According to GGA-PBEsol, monoclinic ZrPbSi2O7 in C2 (on the lattice of CaZrSi2O7) has a conduction-band effective mass of 1.05 m_e.
At the r2SCAN+rVV10 level, C16H16N2S2 in P-1 shows a conduction-band effective mass of 9.10 m_e.
At the r2SCAN+rVV10 level, monoclinic C11H13ClN2O2 in P2_1 shows a conduction-band effective mass of 1.90 m_e.
At the HSE06+D3(BJ) level, triclinic C8H14O4 in P1 (remark: doubtful) shows a conduction-band effective mass of 6.00 m_e.
At the r²SCAN level, monoclinic Ru3Sr2O8 in C2/m shows a conduction-band effective mass of 8.80 m_e.
At the HSE06+D3(BJ) level, IAtCl2 in P-1 shows a conduction-band effective mass of 0.86 m_e.
According to r2SCAN+D3(BJ), orthorhombic ordered Mg0.25Cd0.5Zn0.25O in Pmm2 has a conduction-band effective mass of 0.19 m_e.
According to HSE06+D3(BJ), triclinic C4H6N4O3S2 in P-1 (-1.5% biaxial strain in the (100) plane) (remark: doubtful) has a conduction-band effective mass of 3.06 m_e.
At the r2SCAN+rVV10 level, tetragonal PdKPS4 in P4_2/mnm shows a conduction-band effective mass of 0.80 m_e.
According to r²SCAN, TaSb3O8 in P1 has a conduction-band effective mass of 1.10 m_e.
At the r2SCAN+rVV10 level, triclinic Li2C6H4O8S2·2H2O in P-1 shows a conduction-band effective mass of 6.60 m_e.
At the rVV10 level, rhombohedral Pb2TeI2 in R-3m shows a conduction-band effective mass of 0.22 m_e.
According to r2SCAN+rVV10, KCdAs in P4/nmm has a conduction-band effective mass of 0.12 m_e.
According to r²SCAN, orthorhombic BaP6N12H4 in Fmm2 has a conduction-band effective mass of 0.86 m_e.
At the r2SCAN+rVV10 level, tetragonal SnCs2ICl3 in I4mm shows a conduction-band effective mass of 0.36 m_e.
At the r2SCAN+D4 level, Ca2Zn2S3Se in Pm shows a conduction-band effective mass of 0.38 m_e.